Calculations on Al2PAsO8 (space group Cmmm) with DFT-r2SCAN yield a lowest optical phonon at the zone centre (negative if imaginary) of 191.7 cm⁻¹, a mean electronic relative permittivity of 3.507 and a long-wavelength refractive index (mean over directions) of 1.873.

Calculations on Nb2Ag (space group I4/mcm) with DFT-PBEsol yield a lowest optical phonon at the zone centre (negative if imaginary) of 41.99 cm⁻¹.

With DFT-r2SCAN, we obtain for V4CoAg (space group P4/mmm) a lowest optical phonon at the zone centre (negative if imaginary) of 61.43 cm⁻¹.

With DFT-r2SCAN, we obtain for CdPb3Ga4O10 (space group P1) a lowest optical phonon at the zone centre (negative if imaginary) of 38.89 cm⁻¹, a mean electronic relative permittivity of 4.484 and a long-wavelength refractive index (mean over directions) of 2.118.

Calculations on InAl3As2Sb2 (space group R3m) (+3% (0001) biaxial strain, out-of-plane dimension fixed) with DFT-PBEsol yield a lowest optical phonon at the zone centre (negative if imaginary) of 40.09 cm⁻¹.

With rVV10, we obtain for Bi3InSe3Te3 (space group R3m) a lowest optical phonon at the zone centre (negative if imaginary) of 18.39 cm⁻¹.

With DFT (LDA), we obtain for solid hydrogen peroxide (HO) a lowest optical phonon at the zone centre (negative if imaginary) of 116.2 cm⁻¹.

Calculations on CdZn2S2Se (space group I-4m2) (at 1 GPa) with DFT-PBEsol yield a lowest optical phonon at the zone centre (negative if imaginary) of 56.70 cm⁻¹, a mean lattice thermal conductivity at 300 K of 12.04 W/(m K), a lattice thermal conductivity across the c axis at 300 K of 13.11 W/(m K) and a mean lattice thermal conductivity at 300 K with a single isotope of each element of 12.54 W/(m K).